| Crystal | Space group | Functional | Result |
|---|---|---|---|
| LaO₆Sc₂Y | No. 123 | SevenNet-0 (machine-learned potential) | unit cell volume (10 atoms) 133.0 Å³ |
| CuKLu₂S₄ | No. 63 | r²SCAN | unit cell volume 692.8 Å³; number of atoms in the cell 32 |
| GeMgO₃ | No. 155 | PBEsol | unit cell volume (hexagonal axes) 291.0 Å³; number of atoms in the cell 30; volume per atom 9.699 Å³ |
| As₅Ga₅InP | No. 156 | PBEsol | unit cell volume (12 atoms) 277.9 Å³ |
| C₃Hf₄N | No. 221 | PET-MAD-S 1.6 (machine-learned potential) | volume of the conventional unit cell (8 atoms) 98.09 Å³ |
| Hg₂SSe | No. 8 | PET-OMAD-S (machine-learned potential) | volume of the unit cell 432.2 Å³; number of formula units Z 4 |
| CaN₆Sn₆Sr₂ | No. 148 | r²SCAN | unit cell volume (hexagonal axes) 866.7 Å³; number of formula units Z 3 |
| ordered AlP₀.₅As₀.₅ | No. 160 | PBE | cell volume (hexagonal axes) 266.0 Å³; number of atoms in the cell 12 |
| F₅Tl₂V | No. 15 | r2SCAN+U | unit cell volume (Z = 4) 539.5 Å³ |
| Co₃Ni₃Ru₂Ta₂Ti₂ | No. 160 | PBEsol | cell volume (hexagonal axes) 462.5 Å³; number of formula units Z 3; volume per atom 12.85 Å³ |
| Ac₂CdO₄ | No. 139 | sX-LDA | unit cell volume 223.3 Å³; number of atoms in the cell 14 |
| CdPd₃ | No. 221 | PET-MAD-S 1.6 (machine-learned potential) | cell volume (4 atoms) 63.30 Å³; volume per atom 15.83 Å³ |